Q: What does r2SCAN+SOC give for electrons in NaLiS (P4/nmm)?
A: The Seebeck coefficient at 300 K (doping 1e+18 per cm³) is -355 μV/K, the Seebeck coefficient at 300 K (doping 1e+19 per cm³) is -170 μV/K and the Seebeck coefficient at 300 K (doping 1e+20 per cm³) is -49 μV/K.

Task: estimate the r2SCAN+SOC result for mobile holes (h⁺) in hexagonal AuLaSb (No. 194) (remark: The undoped crystal's own electrons and holes change the coefficient by 10 μV/K or more up to 10²⁰ per cm³ at 300 K, up to 10²⁰ at 600 K and up to 10²⁰ at 900 K, and the second set's often at heavier doping and lower temperature too. Those values, of which some even have their sign reversed, hang on the overlap, and on giving electrons and holes the same relaxation time. r2SCAN can close a real gap).
Answer: Seebeck coefficient at 300 K (doping 1e+21 per cm³) 15 μV/K

Q: What does HSE06+SOC give for mobile electrons in monoclinic HfPtSr2O6 (No. 12)?
A: The Seebeck coefficient at 300 K (doping 1e+18 per cm³) is -581 μV/K, the Seebeck coefficient at 300 K (doping 1e+19 per cm³) is -386 μV/K, the Seebeck coefficient at 300 K (doping 1e+20 per cm³) is -205 μV/K and the Seebeck coefficient at 300 K (doping 1e+21 per cm³) is -61 μV/K.

Task: estimate the r2SCAN+SOC result for mobile electrons in orthorhombic BaGeO3.
Answer: Seebeck coefficient at 300 K (doping 1e+18 per cm³) -385 μV/K, Seebeck coefficient at 300 K (doping 1e+19 per cm³) -196 μV/K and Seebeck coefficient at 300 K (doping 1e+20 per cm³) -60 μV/K

Task: estimate the r2SCAN+SOC result for electrons in BiAsSe3 (R3m) (remark: The undoped crystal's own electrons and holes change the coefficient by 10 μV/K or more up to 10¹⁸ per cm³ at 600 K and up to 10¹⁹ at 900 K, and the second set's often at heavier doping and lower temperature too. Those values hang on the gap, and on giving electrons and holes the same relaxation time. r2SCAN usually makes a gap too narrow. HSE06 gives these bands a gap of 0.46 eV).
Answer: Seebeck coefficient at 300 K (doping 1e+18 per cm³) -313 μV/K, Seebeck coefficient at 300 K (doping 1e+19 per cm³) -138 μV/K and Seebeck coefficient at 300 K (doping 1e+20 per cm³) -61 μV/K

Task: estimate the HSE06+SOC result for electrons in InCl3 (C2/m).
Answer: Seebeck coefficient at 300 K (doping 1e+18 per cm³) -407 μV/K, Seebeck coefficient at 300 K (doping 1e+19 per cm³) -216 μV/K, Seebeck coefficient at 300 K (doping 1e+20 per cm³) -71 μV/K and Seebeck coefficient at 300 K (doping 1e+21 per cm³) -40 μV/K

Q: What does HSE06+SOC give for electrons in Ag2HgSiS4 (Pmn21)?
A: The Seebeck coefficient at 300 K (doping 1e+18 per cm³) is -302 μV/K, the Seebeck coefficient at 300 K (doping 1e+19 per cm³) is -128 μV/K and the Seebeck coefficient at 300 K (doping 1e+20 per cm³) is -35 μV/K.

Task: estimate the r2SCAN+SOC result for mobile holes (h⁺) in tetragonal Sc2SrBa2O6 (No. 139).
Answer: Seebeck coefficient at 300 K (doping 1e+18 per cm³) 564 μV/K, Seebeck coefficient at 300 K (doping 1e+19 per cm³) 366 μV/K, Seebeck coefficient at 300 K (doping 1e+20 per cm³) 169 μV/K and Seebeck coefficient at 300 K (doping 1e+21 per cm³) 52 μV/K

Task: estimate the HSE06+SOC result for mobile holes (h⁺) in monoclinic AgGeSiP3 (No. 8).
Answer: Seebeck coefficient at 300 K (doping 1e+18 per cm³) 473 μV/K, Seebeck coefficient at 300 K (doping 1e+19 per cm³) 281 μV/K, Seebeck coefficient at 300 K (doping 1e+20 per cm³) 112 μV/K and Seebeck coefficient at 300 K (doping 1e+21 per cm³) 23 μV/K

Q: What does r2SCAN+SOC give for electrons in Hf7ZrO16 (I-4m2)?
A: The Seebeck coefficient at 300 K (doping 1e+18 per cm³) is -594 μV/K, the Seebeck coefficient at 300 K (doping 1e+19 per cm³) is -397 μV/K, the Seebeck coefficient at 300 K (doping 1e+20 per cm³) is -212 μV/K and the Seebeck coefficient at 300 K (doping 1e+21 per cm³) is -80 μV/K.

Q: What does r2SCAN+SOC give for mobile electrons in cubic Rb2TeI6?
A: The Seebeck coefficient at 300 K (doping 1e+18 per cm³) is -447 μV/K, the Seebeck coefficient at 300 K (doping 1e+19 per cm³) is -254 μV/K, the Seebeck coefficient at 300 K (doping 1e+20 per cm³) is -94 μV/K and the Seebeck coefficient at 300 K (doping 1e+21 per cm³) is -21 μV/K.

Task: estimate the HSE06+SOC result for electrons in TlBS2 (R-3m).
Answer: Seebeck coefficient at 300 K (doping 1e+18 per cm³) -583 μV/K, Seebeck coefficient at 300 K (doping 1e+19 per cm³) -385 μV/K, Seebeck coefficient at 300 K (doping 1e+20 per cm³) -190 μV/K and Seebeck coefficient at 300 K (doping 1e+21 per cm³) -23 μV/K

Task: estimate the HSE06+SOC result for mobile electrons in tetragonal Au2SrF8 (No. 97).
Answer: Seebeck coefficient at 300 K (doping 1e+18 per cm³) -699 μV/K, Seebeck coefficient at 300 K (doping 1e+19 per cm³) -500 μV/K, Seebeck coefficient at 300 K (doping 1e+20 per cm³) -305 μV/K and Seebeck coefficient at 300 K (doping 1e+21 per cm³) -125 μV/K

Task: estimate the HSE06+SOC result for holes in Na2PtS2 (Cmc21).
Answer: Seebeck coefficient at 300 K (doping 1e+18 per cm³) 705 μV/K, Seebeck coefficient at 300 K (doping 1e+19 per cm³) 507 μV/K, Seebeck coefficient at 300 K (doping 1e+20 per cm³) 311 μV/K and Seebeck coefficient at 300 K (doping 1e+21 per cm³) 131 μV/K

Q: What does HSE06+SOC give for mobile electrons in rhombohedral GeSe (No. 166)?
A: The Seebeck coefficient at 300 K (doping 1e+18 per cm³) is -341 μV/K, the Seebeck coefficient at 300 K (doping 1e+19 per cm³) is -317 μV/K, the Seebeck coefficient at 300 K (doping 1e+20 per cm³) is -142 μV/K and the Seebeck coefficient at 300 K (doping 1e+21 per cm³) is -38 μV/K.

Task: estimate the HSE06+SOC result for holes in LaCuOS (P4/nmm).
Answer: Seebeck coefficient at 300 K (doping 1e+18 per cm³) 589 μV/K, Seebeck coefficient at 300 K (doping 1e+19 per cm³) 392 μV/K, Seebeck coefficient at 300 K (doping 1e+20 per cm³) 205 μV/K and Seebeck coefficient at 300 K (doping 1e+21 per cm³) 59 μV/K

Q: What does r2SCAN+SOC give for mobile holes (h⁺) in hexagonal ZnCaGe (No. 187) (remark: The undoped crystal's own electrons and holes change the coefficient by 10 μV/K or more up to 10²¹ per cm³ at 300 K, up to 10²¹ at 600 K and up to 10²¹ at 900 K, and the second set's often at heavier doping and lower temperature too. Those values, of which some even have their sign reversed, hang on the overlap, and on giving electrons and holes the same relaxation time. r2SCAN can close a real gap. HSE06 gives these bands no gap)?
A: The Seebeck coefficient at 300 K (doping 1e+18 per cm³) is -10 μV/K, the Seebeck coefficient at 300 K (doping 1e+19 per cm³) is -10 μV/K, the Seebeck coefficient at 300 K (doping 1e+20 per cm³) is -10 μV/K and the Seebeck coefficient at 300 K (doping 1e+21 per cm³) is 5 μV/K.

Task: estimate the HSE06+SOC result for holes in CdCN2 (R-3m).
Answer: Seebeck coefficient at 300 K (doping 1e+18 per cm³) 708 μV/K, Seebeck coefficient at 300 K (doping 1e+19 per cm³) 510 μV/K, Seebeck coefficient at 300 K (doping 1e+20 per cm³) 314 μV/K and Seebeck coefficient at 300 K (doping 1e+21 per cm³) 127 μV/K

Task: estimate the r2SCAN+SOC result for mobile electrons in monoclinic CdC4N2H4Cl2 (No. 12).
Answer: Seebeck coefficient at 300 K (doping 1e+18 per cm³) -575 μV/K, Seebeck coefficient at 300 K (doping 1e+19 per cm³) -378 μV/K, Seebeck coefficient at 300 K (doping 1e+20 per cm³) -190 μV/K and Seebeck coefficient at 300 K (doping 1e+21 per cm³) -53 μV/K

Task: estimate the r2SCAN+SOC result for mobile electrons in monoclinic Ge3F8 (No. 14).
Answer: Seebeck coefficient at 300 K (doping 1e+18 per cm³) -614 μV/K, Seebeck coefficient at 300 K (doping 1e+19 per cm³) -417 μV/K, Seebeck coefficient at 300 K (doping 1e+20 per cm³) -227 μV/K and Seebeck coefficient at 300 K (doping 1e+21 per cm³) -74 μV/K

Q: What does HSE06+SOC give for mobile holes (h⁺) in orthorhombic Ag2GeTe2S (No. 36)?
A: The Seebeck coefficient at 300 K (doping 1e+18 per cm³) is 548 μV/K, the Seebeck coefficient at 300 K (doping 1e+19 per cm³) is 350 μV/K, the Seebeck coefficient at 300 K (doping 1e+20 per cm³) is 161 μV/K and the Seebeck coefficient at 300 K (doping 1e+21 per cm³) is 47 μV/K.

Q: What does HSE06+SOC give for mobile holes (h⁺) in monoclinic CrYLaN4 (No. 11)?
A: The Seebeck coefficient at 300 K (doping 1e+18 per cm³) is 609 μV/K, the Seebeck coefficient at 300 K (doping 1e+19 per cm³) is 411 μV/K, the Seebeck coefficient at 300 K (doping 1e+20 per cm³) is 218 μV/K and the Seebeck coefficient at 300 K (doping 1e+21 per cm³) is 65 μV/K.

Q: What does r2SCAN+SOC give for mobile electrons in monoclinic Ba2CaP2O8 (No. 12)?
A: The Seebeck coefficient at 300 K (doping 1e+18 per cm³) is -447 μV/K, the Seebeck coefficient at 300 K (doping 1e+19 per cm³) is -253 μV/K, the Seebeck coefficient at 300 K (doping 1e+20 per cm³) is -93 μV/K and the Seebeck coefficient at 300 K (doping 1e+21 per cm³) is -24 μV/K.

Task: estimate the r2SCAN+SOC result for mobile electrons in cubic double perovskite WMgSr2O6.
Answer: Seebeck coefficient at 300 K (doping 1e+18 per cm³) -716 μV/K, Seebeck coefficient at 300 K (doping 1e+19 per cm³) -518 μV/K, Seebeck coefficient at 300 K (doping 1e+20 per cm³) -321 μV/K and Seebeck coefficient at 300 K (doping 1e+21 per cm³) -132 μV/K